First-principles data

Crystal, Symmetry, Method, Calculated VBM–CBM gap [eV]
Ag3Mg2SbO6, P3112, HSE06, 2.35